KCuP<sub>2</sub>Se<sub>5</sub> [P2<sub>1</sub>/c, no. 14] was studied in r2SCAN+rVV10, where its mean Bader effective charge Q<sub>B</sub> of K equals 0.83 e, its mean Bader effective charge Q<sub>B</sub> of Cu equals 0.43 e, its mean Bader effective charge Q<sub>B</sub> of P equals 0.40 e and its mean Bader effective charge Q<sub>B</sub> of Se equals -0.41 e. Within r2SCAN, TaMnFe [Imma] is found to have a mean Bader effective charge Q<sub>B</sub> of Ta of 0.81 e, a mean Bader effective charge Q<sub>B</sub> of Mn of -0.27 e and a mean Bader effective charge Q<sub>B</sub> of Fe of -0.55 e. Cs<sub>2</sub>CuPdO<sub>4</sub> [Amm2, no. 38] was studied in r2SCAN+U, where its mean Bader effective charge Q<sub>B</sub> of Cs equals 0.87 e, its mean Bader effective charge Q<sub>B</sub> of Cu equals 1.21 e, its mean Bader effective charge Q<sub>B</sub> of Pd equals 0.98 e and its mean Bader effective charge Q<sub>B</sub> of O equals -0.98 e. Within r2SCAN, W<sub>2</sub>CoB<sub>2</sub> [Immm, no. 71] is found to have a mean Bader effective charge Q<sub>B</sub> of W of 0.91 e, a mean Bader effective charge Q<sub>B</sub> of Co of -0.26 e and a mean Bader effective charge Q<sub>B</sub> of B of -0.78 e. Sc<sub>10</sub>Ga<sub>3</sub>Te<sub>3</sub> [P-62m, no. 189] was studied in r2SCAN, where its mean Bader effective charge Q<sub>B</sub> of Sc equals 1.24 e, its mean Bader effective charge Q<sub>B</sub> of Ga equals -2.29 e and its mean Bader effective charge Q<sub>B</sub> of Te equals -1.86 e. Within r2SCAN, SrAu<sub>2</sub>Zn<sub>2</sub>In [P-3m1, no. 164] is found to have a mean Bader effective charge Q<sub>B</sub> of Sr of 1.45 e, a mean Bader effective charge Q<sub>B</sub> of Au of -1.14 e, a mean Bader effective charge Q<sub>B</sub> of Zn of 0.16 e and a mean Bader effective charge Q<sub>B</sub> of In of 0.52 e. Ni<sub>2</sub>V<sub>3</sub>W(PO<sub>4</sub>)<sub>6</sub> [P1, no. 1] was studied in r2SCAN+U, where its mean Bader effective charge Q<sub>B</sub> of Ni equals 1.46 e, its mean Bader effective charge Q<sub>B</sub> of V equals 2.08 e, its mean Bader effective charge Q<sub>B</sub> of W equals 2.99 e, its mean Bader effective charge Q<sub>B</sub> of P equals 3.90 e and its mean Bader effective charge Q<sub>B</sub> of O equals -1.48 e. TaRh6Sn [P4/mmm] was studied in r2SCAN, where its mean Bader effective charge Q<sub>B</sub> of Ta equals 1.64 e, its mean Bader effective charge Q<sub>B</sub> of Rh equals -0.42 e and its mean Bader effective charge Q<sub>B</sub> of Sn equals 0.87 e.